{"formula": "PaNbVO6 (protactinium niobium vanadium oxide)", "sg": "P-31c", "xc": "r²SCAN+U shifted to the HSE06 gap", "calculated E_onset − Eg [eV]": 0.03, "direct absorption onset at α = 10 μm⁻¹ [eV]": 2.37, "direct absorption coefficient at 589 nm [per μm]": 0.00, "ideal solar cell efficiency η (thickness L = 0.5 μm, direct absorption) [%]": 20.1}
{"formula": "Br4LiSb", "sg": "P2/m", "xc": "r²SCAN+rVV10 shifted to the HSE06 gap", "calculated E_onset − Eg [eV]": 0.36, "direct absorption onset at α = 10 μm⁻¹ [eV]": 3.32, "direct absorption coefficient at 589 nm [per μm]": 0.00, "ideal solar cell efficiency η (thickness L = 0.5 μm, direct absorption) [%]": 6.4}
{"formula": "K2Cu2PuSe4 (potassium copper plutonium selenide)", "sg": "C2/m", "xc": "r²SCAN+rVV10 shifted to the HSE06 gap", "calculated E_onset − Eg [eV]": 0.27, "direct absorption onset at α = 10 μm⁻¹ [eV]": 1.00, "direct absorption coefficient at 589 nm [per μm]": 6.7, "ideal solar cell efficiency η (thickness L = 0.5 μm, direct absorption) [%]": 15.3}
{"formula": "FeNa2O6Te", "sg": "R3", "xc": "r²SCAN+U shifted to the HSE06 gap", "calculated E_onset − Eg [eV]": 0.12, "direct absorption onset at α = 10 μm⁻¹ [eV]": 1.71, "ideal solar cell efficiency η (thickness L = 0.5 μm, direct absorption) [%]": 20.0}
{"formula": "CrSe3Si", "sg": "R-3", "xc": "r²SCAN+rVV10 shifted to the HSE06 gap", "calculated E_onset − Eg [eV]": 0.31, "direct absorption onset at α = 10 μm⁻¹ [eV]": 2.51, "direct absorption coefficient at 589 nm [per μm]": 0.00, "ideal solar cell efficiency η (thickness L = 0.5 μm, direct absorption) [%]": 12.6}
{"formula": "K3CeDy3S8", "sg": "R-3m", "xc": "r²SCAN+rVV10 shifted to the HSE06 gap", "remark": "4f levels left out", "calculated E_onset − Eg [eV]": 0.33, "direct absorption onset at α = 10 μm⁻¹ [eV]": 3.17, "direct absorption coefficient at 589 nm [per μm]": 0.00, "ideal solar cell efficiency η (thickness L = 0.5 μm, direct absorption) [%]": 6.6}
{"formula": "CoPuF6 (cobalt plutonium fluoride)", "sg": "R-3", "xc": "r²SCAN+U shifted to the HSE06 gap", "calculated E_onset − Eg [eV]": 0.00, "direct absorption onset at α = 10 μm⁻¹ [eV]": 3.08, "direct absorption coefficient at 589 nm [per μm]": 0.00, "ideal solar cell efficiency η (thickness L = 0.5 μm, direct absorption) [%]": 8.5}
{"formula": "Pm4SmN5 (promethium samarium nitride)", "sg": "I4", "xc": "r²SCAN shifted to the HSE06 gap", "remark": "4f levels left out", "calculated E_onset − Eg [eV]": 0.16, "direct absorption onset at α = 10 μm⁻¹ [eV]": 1.07, "direct absorption coefficient at 589 nm [per μm]": 25, "ideal solar cell efficiency η (thickness L = 0.5 μm, direct absorption) [%]": 18.4}
{"formula": "KScP2Se7", "sg": "C2", "xc": "r²SCAN+rVV10 shifted to the HSE06 gap", "calculated E_onset − Eg [eV]": 0.03, "direct absorption onset at α = 10 μm⁻¹ [eV]": 2.75, "direct absorption coefficient at 589 nm [per μm]": 0.00, "ideal solar cell efficiency η (thickness L = 0.5 μm, direct absorption) [%]": 15.9}
{"formula": "β-PtI2", "sg": "P21/c", "xc": "r²SCAN+rVV10 shifted to the HSE06 gap", "calculated E_onset − Eg [eV]": 0.06, "direct absorption onset at α = 10 μm⁻¹ [eV]": 2.24, "direct absorption coefficient at 589 nm [per μm]": 1.9, "ideal solar cell efficiency η (thickness L = 0.5 μm, direct absorption) [%]": 20.9}
{"formula": "FeO4SiZn", "sg": "Cmcm", "xc": "r²SCAN+U shifted to the HSE06 gap", "calculated E_onset − Eg [eV]": 2.27, "direct absorption onset at α = 10 μm⁻¹ [eV]": 5.47, "direct absorption coefficient at 589 nm [per μm]": 0.00, "ideal solar cell efficiency η (thickness L = 0.5 μm, direct absorption) [%]": 0.3}
{"formula": "Tl2AgPu3O12 (thallium silver plutonium oxide)", "sg": "C2/m", "xc": "r²SCAN shifted to the HSE06 gap", "calculated E_onset − Eg [eV]": 0.39, "direct absorption onset at α = 10 μm⁻¹ [eV]": 2.70, "direct absorption coefficient at 589 nm [per μm]": 0.34, "ideal solar cell efficiency η (thickness L = 0.5 μm, direct absorption) [%]": 14.8}